Calculated properties

With PBEsol+DMFT, we obtain for the (010) O1 Ti6 surface (space group Cmmm, #65) (8.1 Å film) an electronic heat capacity coefficient γ of 37.772 mJ/(mol K²). Calculations on Cu1 O4 Sr2 (space group I4/mmm, #139) with PBEsol+DMFT yield an electronic heat capacity coefficient γ of 2.030 mJ/(mol K²). Calculations on Co1 Ga1 Ru1 V1 (space group F-43m, #216) with PBEsol+DMFT yield an electronic heat capacity coefficient γ of 28.948 mJ/(mol K²). With PBEsol+DMFT, we obtain for Au1 Ni4 Pt5 (space group P4/mmm, #123) an electronic heat capacity coefficient γ of 64.70 mJ/(mol K²). Calculations on Al2 Au1 Ni3 (space group P6/mmm, #191) (on the lattice of Ni3AuIn2) with PBEsol+DMFT yield an electronic heat capacity coefficient γ of 16.920 mJ/(mol K²). With PBEsol+DMFT, we obtain for Ga1 La1 Ni1 Zn1 (space group R3m, #160) an electronic heat capacity coefficient γ of 11.036 mJ/(mol K²). With PBEsol+DMFT, we obtain for Co3 Ru1 (space group P-6m2, #187) an electronic heat capacity coefficient γ of 45.04 mJ/(mol K²). With PBEsol+DMFT, we obtain for Ni2 Rh7 (space group P-31m, #162) an electronic heat capacity coefficient γ of 51.813 mJ/(mol K²). Calculations on Ru2 Ta1 Zr1 (space group P4/mmm, #123) (+2.4% uniaxial strain along [100]) with PBEsol+DMFT yield an electronic heat capacity coefficient γ of 10.224 mJ/(mol K²). With PBEsol+DMFT, we obtain for C2 Ti3 (space group R-3c, #167) an electronic heat capacity coefficient γ of 8.685 mJ/(mol K²). With PBEsol+DMFT, we obtain for Ag1 Au1 Ni1 Sn1 (space group P3m1, #156) (at 2.5 GPa) an electronic heat capacity coefficient γ of 3.920 mJ/(mol K²). With PBEsol+DMFT, we obtain for In1 Mg1 Pd1 Ru1 (space group F-43m, #216) (-2.4% biaxial strain in the (111) plane) an electronic heat capacity coefficient γ of 4.988 mJ/(mol K²).